First-principles data

Within r2SCAN+U, SrAcMo2O8 (I-4m2) is found to have a hole mass (in the ab plane) of 6.8 m_e and a hole mass (along c) of 20 m_e.
Within r2SCAN meta-GGA, rhombohedral Li3Y3TiS8 (R-3m, no. 166) is found to have a hole mass (in the ab plane) of 2.3 m_e and a hole mass (along c) of 0.52 m_e.
UNF (P4/nmm) was studied in r2SCAN meta-GGA, where its hole mass (in the ab plane) equals 13 m_e.
Within r2SCAN+rVV10, monoclinic RbCuICl6 (C2, no. 5) is found to have a hole mass (across that direction) of 11 m_e.
Within r2SCAN meta-GGA, GdYO2Te (I4mm) is found to have a hole mass (in the ab plane) of 0.39 m_e and a hole mass (along c) of 6.1 m_e.
Within r2SCAN meta-GGA, K3ReO2(CN)4 (P-1) is found to have a hole mass (at 11° from [110]) of 13 m_e and a hole mass (at 18° from [101]) of 21 m_e.
Within r2SCAN+rVV10, monoclinic C14H8N2O4 (Pc, no. 7) is found to have a hole mass (along a) of 2.7 m_e, a hole mass (normal to the ab plane) of 16 m_e and a hole mass (along b) of 23 m_e.
Within r2SCAN meta-GGA, NaCd2Zn2P3 (R-3m) is found to have a hole mass (in the ab plane) of 0.41 m_e and a hole mass (along c) of 35 m_e.